Computed values

Calculations on VCrC (No. 14) with r2SCAN meta-GGA yield a magnetic moment of 0.00 μB/formula unit.
Calculations on InS (indium(II) sulfide) (No. 140) with r2SCAN+rVV10 yield a net magnetic moment of 0.00 μB/formula unit.